{"formula": "LaAg4Zn2", "sg": "I4/mmm", "xc": "PET-OMat-S (machine-learned potential)", "frequency of the lowest Γ-point optical mode (negative values denote imaginary frequencies) [cm-1]": 47.14}
{"formula": "Mg2V2O7", "sg": "P-1", "case": "+1% uniaxial strain along [010], other dimensions held", "xc": "r2SCAN+rVV10", "remark": "doubtful", "direction-averaged hole mass mh (harmonic mean) [m_e]": 2.490}
{"formula": "Ag4Te3", "sg": "Fd-3m", "xc": "r2SCAN+rVV10", "Ag 4d PDOS at EF (states/eV/Ag atom)": 0.068, "Te 5s PDOS at EF (states/eV/Te atom)": 0.006, "Te 5p PDOS at EF (states/eV/Te atom)": 0.31}
{"formula": "UO2(SeO3)", "sg": "P2_1/m", "xc": "r2SCAN+rVV10", "main component Vzz of the EFG tensor at U [×10²¹ V/m²]": 87.4, "EFG asymmetry parameter η at the U site": 0.36, "main component Vzz of the EFG tensor at Se [×10²¹ V/m²]": -37.6, "EFG asymmetry parameter η at the Se site": 0.05}